{"formula": "scandium oxysulfide", "sg": "P6_3/mmc", "case": "(10-10) slab", "xc": "HSE06, with the vacuum from r2SCAN", "surface ionisation energy calculated with HSE06 [eV]": 6.43, "surface electron affinity χ calculated with HSE06 [eV]": 3.24}
{"formula": "ordered K0.5Li0.5NbO3", "sg": "P4mm", "case": "(100) slab", "xc": "HSE06, with the vacuum from r2SCAN+rVV10", "surface ionisation energy calculated with HSE06 [eV]": 5.19, "electron affinity χ of the lowest-energy surface calculated with HSE06 [eV]": 1.95}
{"formula": "Tl3SbTeS2", "sg": "Cm", "case": "(22-1) surface", "xc": "HSE06, with the vacuum from r2SCAN+rVV10", "surface ionisation energy calculated with HSE06 [eV]": 4.37, "electron affinity χ of the lowest-energy surface calculated with HSE06 [eV]": 3.79}
{"formula": "PdSiI4", "sg": "I-4", "case": "(101) slab", "xc": "HSE06, with the vacuum from r2SCAN+rVV10", "surface ionisation energy calculated with HSE06 [eV]": 5.22, "surface electron affinity χ calculated with HSE06 [eV]": 3.46}